Simulation summary

tetragonal ordered RbI0.25Br0.75 in I4/mmm
functional: r2SCAN+rVV10
avg. Bader vol. (Rb): 30.1 Å³
avg. Bader vol. (I): 60.0 Å³
avg. Bader vol. (Br): 50.6 Å³

ScWFe4 in F-43m
functional: r²SCAN
avg. Bader vol. (Sc): 9.8 Å³
avg. Bader vol. (W): 19.4 Å³
avg. Bader vol. (Fe): 13.0 Å³

monoclinic LaMnSi2 in P2_1/m
functional: r²SCAN
avg. Bader vol. (La): 22.0 Å³
avg. Bader vol. (Mn): 14.2 Å³
avg. Bader vol. (Si): 21.0 Å³

orthorhombic V2PdPt in Cmmm
functional: r²SCAN
avg. Bader vol. (V): 10.3 Å³
avg. Bader vol. (Pd): 17.0 Å³
avg. Bader vol. (Pt): 19.3 Å³

La2PdO4 in Cmce
functional: r²SCAN
avg. Bader vol. (La): 18.1 Å³
avg. Bader vol. (Pd): 17.8 Å³
avg. Bader vol. (O): 12.9 Å³

Hf3PSe3 in I4132
functional: r²SCAN
avg. Bader vol. (Hf): 13.5 Å³
avg. Bader vol. (P): 22.4 Å³
avg. Bader vol. (Se): 28.6 Å³

monoclinic Tl4ThTe4 in C2/m
functional: r2SCAN+rVV10
avg. Bader vol. (Tl): 34.0 Å³
avg. Bader vol. (Th): 24.3 Å³
avg. Bader vol. (Te): 41.6 Å³

Mn3O4F2 in P-1
functional: r2SCAN+U
avg. Bader vol. (Mn): 7.4 Å³
avg. Bader vol. (O): 11.8 Å³
avg. Bader vol. (F): 11.4 Å³

tetragonal La2Au4Zn3Ga in P-4m2
functional: r²SCAN
avg. Bader vol. (La): 22.7 Å³
avg. Bader vol. (Au): 25.5 Å³
avg. Bader vol. (Zn): 14.5 Å³
avg. Bader vol. (Ga): 16.2 Å³

La8Ag2Al in C2/m
functional: r²SCAN
avg. Bader vol. (La): 30.6 Å³
avg. Bader vol. (Ag): 34.7 Å³
avg. Bader vol. (Al): 37.6 Å³

tetragonal FeCo3 in I4/mmm
functional: r²SCAN
avg. Bader vol. (Fe): 10.6 Å³
avg. Bader vol. (Co): 11.2 Å³

tetragonal Mn3FeCo4 in P4/mmm
functional: r²SCAN
avg. Bader vol. (Mn): 10.6 Å³
avg. Bader vol. (Fe): 10.8 Å³
avg. Bader vol. (Co): 12.3 Å³

Ta2Nb5Ir in I4/mmm
functional: r²SCAN
avg. Bader vol. (Ta): 18.2 Å³
avg. Bader vol. (Nb): 15.9 Å³
avg. Bader vol. (Ir): 23.2 Å³

hexagonal ZrRh6Ge4 in P-6m2
functional: r²SCAN
avg. Bader vol. (Zr): 14.8 Å³
avg. Bader vol. (Rh): 16.5 Å³
avg. Bader vol. (Ge): 12.9 Å³

tetragonal ScPd5B in P4/mmm
functional: r²SCAN
avg. Bader vol. (Sc): 9.7 Å³
avg. Bader vol. (Pd): 16.5 Å³
avg. Bader vol. (B): 7.9 Å³

monoclinic NaCuGaF6 in C2/c
functional: r2SCAN+U
avg. Bader vol. (Na): 8.4 Å³
avg. Bader vol. (Cu): 8.9 Å³
avg. Bader vol. (Ga): 6.5 Å³
avg. Bader vol. (F): 14.7 Å³